{"formula": "Fe2CrSe4", "sg": "P-1", "xc": "r²SCAN", "antiferromagnetic-to-paramagnetic transition temperature [K]": 287, "mean-field critical temperature [K]": 533, "paramagnetic Curie–Weiss temperature [K]": -345}
{"formula": "Nb2CSe2", "sg": "R-3m", "case": "2D slab, 2-layer-thick film", "xc": "rVV10", "energy of cleavage [J m⁻²]": 0.52}
{"formula": "Rb6Au2I3Br", "sg": "C2/m", "xc": "r2SCAN+rVV10", "energy above the convex hull [meV per atom]": 44, "crystal binding energy relative to isolated atoms [eV/atom]": 2.77, "density ρ [g/cc]": 4.27, "ΔHf (incl. SOC) [eV/atom]": -1.198}
{"formula": "Sc4RhGa3", "sg": "Pmm2", "xc": "r²SCAN", "plasma frequency [eV]": 3.09, "Fermi-surface rms average of vF [×10⁵ m/s]": 3.39, "electrical resistivity times electron MFP [×10⁻¹⁶ Ω m²]": 19.8, "minimum unscreened plasma frequency [eV]": 1.51, "largest intraband plasma frequency [eV]": 4.47, "resistivity × MFP along the best axis [×10⁻¹⁶ Ω m²]": 10.5}
{"formula": "MgSiAsP", "sg": "Cc", "xc": "r²SCAN", "isochoric specific heat capacity (298 K) [J/(g K)]": 0.541}
{"formula": "Au2PtZn4", "sg": "R-3m", "xc": "GGA-PBEsol", "remark": "without LO-TO splitting", "highest phonon wavenumber at q = 0 (without LO–TO splitting) [cm^-1]": 198}
{"formula": "Co3Ni4", "sg": "I4/mmm", "xc": "PET-OMat-S (machine-learned potential)", "remark": "without LO-TO splitting", "highest phonon wavenumber at q = 0 (without LO–TO splitting) [cm^-1]": 279}
{"formula": "hexagonal BN(0001)/fcc Ag(111)", "xc": "r2SCAN+rVV10", "remark": "this method missed its lab check", "static dielectric constant κ of the film's parent bulk crystal perpendicular to the interface": 3.34, "optical permittivity ε_opt of the film material (bulk crystal, along the film normal)": 2.77}
{"formula": "NiCuSn", "sg": "P42/mmc", "xc": "r²SCAN", "imaginary dielectric function ε2 (interband only) at 0.5 eV": 24, "imaginary dielectric function ε2 (interband only) at 0.75 eV": 25, "imaginary dielectric function ε2 (interband only) at 1 eV": 21, "imaginary dielectric function ε2 (interband only) at 1.25 eV": 12, "imaginary dielectric function ε2 (interband only) at 1.5 eV": 6.9, "imaginary dielectric function ε2 (interband only) at 2 eV": 12}
{"formula": "Y6ScInN8", "sg": "P2/m", "case": "under biaxial strain of -1.5% in the (100) plane, other dimensions fixed", "xc": "r²SCAN", "avg. NN distance rNN [Å]": 2.363, "shortest Sc–X distance (X in the first shell) [Å]": 2.299, "distance from Sc to its farthest first-shell neighbor [Å]": 2.352}
{"formula": "LaNp4O12", "sg": "C2/m", "xc": "r²SCAN", "nearest-neighbour Np–O distance [Å]": 1.88, "nearest-neighbour La–O distance [Å]": 2.54}
{"formula": "TiRh6Al5", "sg": "Cmmm", "xc": "PET-OMat-S (machine-learned potential)", "ΔEf [eV/atom]": -1.05}
{"formula": "Ba2ZnS3", "sg": "Pnma", "case": "-0.8% biaxial strain in the (001) plane", "xc": "PET-OMat-S+D3(BJ) (machine-learned potential)", "E_strain [meV per atom]": 0.883, "half-trace of the in-plane stress tensor (compression negative) [GPa]": -0.676}
{"formula": "EuBi2O4Cl", "sg": "P4/mmm", "xc": "r²SCAN", "remark": "without LO-TO splitting", "highest phonon wavenumber at q = 0 (without LO–TO splitting) [cm^-1]": 529}
{"formula": "Sr3Rh4Sb4", "sg": "Immm", "xc": "r²SCAN", "bare conduction-electron plasma energy Ep [eV]": 2.81, "minimum unscreened ħω_p over polarizations [eV]": 1.97, "ħω of the lowest plasmon [eV]": 13.40, "quasi-static Q_LSPR (−ε1/ε2) at 633 nm": 0.20, "solar absorptance αs (opaque) [%]": 49, "light transmittance τv of a 10 nm layer [%]": 41}
{"formula": "Ni5Pt", "sg": "Cm", "xc": "r²SCAN", "ρλ along the worst axis [×10⁻¹⁶ Ω m²]": 11.9, "spin polarization of the current [%]": 51}
{"formula": "Cs2(O2)Br", "sg": "C2/m", "xc": "r2SCAN+rVV10", "hole eff. mass (b direction) [m0]": 5.5, "hole band mass in a direction inclined at 2° to [100] [m0]": 19}
{"formula": "chalcopyrite MgGeAs2(100) on a hexagonal GaS(0001) substrate", "xc": "r2SCAN+rVV10 with HSE06 band edges", "VBM of MgGeAs2 relative to GaS [eV]": 1.54, "CBM of MgGeAs2 relative to GaS [eV]": 0.78}
{"formula": "Nb3CoAl3Si2", "sg": "P-62m", "xc": "MACE-MPA-0 (machine-learned potential)", "frequency of the lowest Γ-point optical mode (negative values denote imaginary frequencies) [cm^-1]": 88.84}
{"formula": "Li4MnCr3(PO4)4", "sg": "Pm", "xc": "r2SCAN+U", "net magnetic moment μ [Bohr magnetons per atom]": 0.04}
{"formula": "BaAu4Ge3", "sg": "P4/mmm", "xc": "r²SCAN", "avg. Bader charge (Ba) [e]": 1.33, "avg. Bader charge (Au) [e]": -0.48, "avg. Bader charge (Ge) [e]": 0.20}
{"formula": "HfZrWC3", "sg": "P3m1", "xc": "GGA-PBEsol", "bulk modulus B0 [GPa]": 290}
{"formula": "LuNiO3", "sg": "P2_1/c", "case": "(010) facet, terminated by 2 O, with Lu beneath", "xc": "r²SCAN", "direction-averaged surface stress (tensile positive) [N/m]": 1.5}
{"formula": "Na6Cu3Ti2GeO12", "sg": "P-1", "xc": "r2SCAN+U", "calculated band gap [eV]": 1.79}